## SrLaFe2O5 (P4/mmm)
N12 results
remark: doubtful
conventional cell volume: 108.5 Å³
number of atoms in the cell: 9